First-principles data

| crystal | symmetry | functional | result |
|---|---|---|---|
| Ta3WMo8 | P1 | r2SCAN meta-GGA | convex hull distance ΔE<sub>hull</sub> 31 meV per atom; energy of cohesion 6.52 eV atom⁻¹; density of states at the Fermi energy 0.43 per eV per atom; bare electronic specific heat coefficient γ 12.1 mJ/(mol K²); mass per unit volume 12.79 g/cm3; ΔH<sub>f</sub> (incl. SOC) -0.111 eV atom⁻¹ |
| CaPd<sub>3</sub>Sn | Cmcm, orthorhombic | r2SCAN meta-GGA | convex hull distance ΔE<sub>hull</sub> 96 meV per atom; energy of cohesion 4.13 eV atom⁻¹; density of states at the Fermi energy 0.46 per eV per atom; bare electronic specific heat coefficient γ 5.40 mJ/(mol K²); mass per unit volume 8.15 g/cm3; ΔH<sub>f</sub> (incl. SOC) -0.602 eV atom⁻¹ |
| PrCuSi | P63/mmc | r2SCAN meta-GGA | convex hull distance ΔE<sub>hull</sub> 0.0 meV per atom; density of states at the Fermi energy 0.44 per eV per atom; bare electronic specific heat coefficient γ 3.09 mJ/(mol K²); mass per unit volume 6.20 g/cm3 |
| NiCoSe2 | P-4m2 | r2SCAN+rVV10 | convex hull distance ΔE<sub>hull</sub> 88 meV per atom; energy of cohesion 4.08 eV atom⁻¹; density of states at the Fermi energy 0.57 per eV per atom; bare electronic specific heat coefficient γ 5.40 mJ/(mol K²); mass per unit volume 6.24 g/cm3 |
| RhCu<sub>5</sub> | R32, rhombohedral | r2SCAN meta-GGA | convex hull distance ΔE<sub>hull</sub> 29 meV per atom; energy of cohesion 4.12 eV atom⁻¹; density of states at the Fermi energy 0.43 per eV per atom; bare electronic specific heat coefficient γ 6.06 mJ/(mol K²); mass per unit volume 9.73 g/cm3 |
| FeCo<sub>3</sub> | Pnma, orthorhombic | r2SCAN meta-GGA | convex hull distance ΔE<sub>hull</sub> 134 meV per atom; energy of cohesion 4.69 eV atom⁻¹; density of states at the Fermi energy 0.92 per eV per atom; bare electronic specific heat coefficient γ 8.64 mJ/(mol K²); mass per unit volume 8.73 g/cm3 |
| RhTi<sub>3</sub>S<sub>6</sub> | R-3, rhombohedral | r2SCAN meta-GGA | convex hull distance ΔE<sub>hull</sub> 0.0 meV per atom; energy of cohesion 5.13 eV atom⁻¹; density of states at the Fermi energy 0.52 per eV per atom; bare electronic specific heat coefficient γ 12.3 mJ/(mol K²); mass per unit volume 4.22 g/cm3 |
| ZrCo<sub>4</sub>Rh | F-43m, cubic | r2SCAN meta-GGA | convex hull distance ΔE<sub>hull</sub> 46 meV per atom; energy of cohesion 5.26 eV atom⁻¹; density of states at the Fermi energy 0.62 per eV per atom; bare electronic specific heat coefficient γ 8.76 mJ/(mol K²); mass per unit volume 9.21 g/cm3 |